When LuScCu2O2Te2 (space group No. 99) is calculated with PBEsol+U+D3(BJ)-ATM, the lowest ω_opt(Γ) (< 0 if imaginary) is 59.07 1/cm, the relative permittivity ε_r (electronic contribution, averaged over directions) is 10.03 and the n_∞ (orientational average) is 3.168.
We ran MACE-MPA-0 (machine-learned potential) on Mg2WPt3 (space group No. 123) and found that its lowest ω_opt(Γ) (< 0 if imaginary) is 57.62 1/cm.
We ran AM05 on wurtzite Si0.5Ge0.5 (space group No. 186) (under 2 GPa pressure) and found that its lowest ω_opt(Γ) (< 0 if imaginary) is 66.55 1/cm.
We ran r²SCAN on LaAu2Sn2 (space group No. 11) and found that its lowest ω_opt(Γ) (< 0 if imaginary) is 26.48 1/cm.
We ran r²SCAN on CsNiH (space group No. 63) (in the FrNiH lattice) and found that its lowest ω_opt(Γ) (< 0 if imaginary) is 36.48 1/cm.
When NbW4Mo (space group C2/m) (+3% uniaxial strain along [010], other dimensions held) is calculated with r²SCAN, the lowest ω_opt(Γ) (< 0 if imaginary) is 148.1 1/cm.
We ran GGA-PBEsol on SrGaScS4 (space group No. 125) (in the SrGaAlS4 lattice) and found that its lowest ω_opt(Γ) (< 0 if imaginary) is 51.47 1/cm, its relative permittivity ε_r (electronic contribution, averaged over directions) is 5.938, its n_∞ (orientational average) is 2.437 and its birefringence Δn (n_e − n_o) is 0.179.
We ran GGA-PBEsol on Zr2Fe2Al (space group No. 71) (uniaxially strained by +3% along [100], zero transverse strain) and found that its lowest ω_opt(Γ) (< 0 if imaginary) is 129.3 1/cm.
When CdZn4Se5 (space group R3m) is calculated with Stillinger-Weber (force field), the lowest ω_opt(Γ) (< 0 if imaginary) is 39.55 1/cm.
When LiCdInSe3 (space group No. 8) (-1.2% isotropic strain within the (001) plane) is calculated with r²SCAN, the lowest ω_opt(Γ) (< 0 if imaginary) is 44.99 1/cm, the relative permittivity ε_r (electronic contribution, averaged over directions) is 5.724 and the n_∞ (orientational average) is 2.392.
We ran GGA-PBEsol on RuAl7 (space group No. 65) and found that its lowest ω_opt(Γ) (< 0 if imaginary) is 119.8 1/cm.
When NbV5 (space group Cmmm) is calculated with PET-OMAD-S (machine-learned potential), the lowest ω_opt(Γ) (< 0 if imaginary) is 123.8 1/cm.
We ran GGA-PBEsol on NaYSeTe (space group No. 160) and found that its lowest ω_opt(Γ) (< 0 if imaginary) is 105.8 1/cm, its relative permittivity ε_r (electronic contribution, averaged over directions) is 7.221, its n_∞ (orientational average) is 2.687 and its birefringence Δn (n_e − n_o) is -0.456.
We ran PBEsol+D3 on Li4OBr2 (space group I4/mmm) and found that its lowest ω_opt(Γ) (< 0 if imaginary) is 92.52 1/cm.
When NbMoSe3Te (space group P3m1) (-2% biaxial strain in the (0001) plane) is calculated with rVV10, the lowest ω_opt(Γ) (< 0 if imaginary) is 22.03 1/cm.
We ran HSE on K2S2O5 (space group No. 11) (-1.5% isotropic strain within the (001) plane) and found that its lowest ω_opt(Γ) (< 0 if imaginary) is 45.32 1/cm.
We ran r²SCAN+D3(BJ)-ATM on BaHSBr (space group No. 186) and found that its lowest ω_opt(Γ) (< 0 if imaginary) is 40.51 1/cm, its relative permittivity ε_r (electronic contribution, averaged over directions) is 3.133, its n_∞ (orientational average) is 1.770 and its birefringence Δn (n_e − n_o) is -0.071.
We ran r²SCAN+rVV10 on MoSTe (space group No. 12) and found that its lowest ω_opt(Γ) (< 0 if imaginary) is -227.3 1/cm.
When Sc2RhZn (space group No. 123) is calculated with r²SCAN, the lowest ω_opt(Γ) (< 0 if imaginary) is 120.5 1/cm.
When ordered Mg0.2Zn0.8Se (space group No. 119) is calculated with HSE, the lowest ω_opt(Γ) (< 0 if imaginary) is 49.15 1/cm.
When YCo2SiAs (space group No. 107) (in the YCo2SiP lattice) is calculated with GGA-PBEsol, the lowest ω_opt(Γ) (< 0 if imaginary) is 186.3 1/cm.
When CsHf2N3 (space group No. 164) is calculated with GGA-PBEsol, the lowest ω_opt(Γ) (< 0 if imaginary) is 48.39 1/cm, the relative permittivity ε_r (electronic contribution, averaged over directions) is 8.047, the Tr(κ_L)/3 at 300 K is 9.606 W/m-K, the lattice contribution to the thermal conductivity normal to the c axis at 300 K is 12.21 W/m-K, the phonon thermal conductivity along the c-axis at 300 K is 4.401 W/m-K and the average lattice thermal conductivity of the isotopically pure crystal at 300 K is 9.640 W/m-K.
We ran r²SCAN on TaTiNbAu (space group No. 99) and found that its lowest ω_opt(Γ) (< 0 if imaginary) is 97.26 1/cm.
When cubic BaSi2 (uniaxially strained by +1.5% along [001], zero transverse strain) is calculated with GGA-PBEsol, the lowest ω_opt(Γ) (< 0 if imaginary) is 53.41 1/cm.
When ordered Co2Si0.5Ge0.5 (space group No. 74) (in the Pd4SiGe lattice) is calculated with GGA-PBEsol, the lowest ω_opt(Γ) (< 0 if imaginary) is -47.43 1/cm.
When InAlBP3 (space group No. 156) is calculated with DFT-LDA, the lowest ω_opt(Γ) (< 0 if imaginary) is 62.39 1/cm.
We ran Stillinger-Weber (force field) on Hg2CdSeTe2 (space group No. 44) (under 3 GPa pressure) and found that its lowest ω_opt(Γ) (< 0 if imaginary) is 46.98 1/cm.
We ran GGA-PBEsol on CsK2Ag2H5 (space group C2/m) and found that its lowest ω_opt(Γ) (< 0 if imaginary) is -1035 1/cm.
When NbRh3 (space group Pm-3m) is calculated with PET-OMat-S (machine-learned potential), the lowest ω_opt(Γ) (< 0 if imaginary) is 145.6 1/cm.
When ZrIrAuAl (space group No. 216) is calculated with GGA-PBEsol, the lowest ω_opt(Γ) (< 0 if imaginary) is 29.95 1/cm.
We ran GGA-PBEsol on MgZrSb (space group No. 129) and found that its lowest ω_opt(Γ) (< 0 if imaginary) is 92.53 1/cm.
When Li2AuCuTe2 (space group No. 187) is calculated with MACE-MPA-0 (machine-learned potential), the lowest ω_opt(Γ) (< 0 if imaginary) is -82.12 1/cm.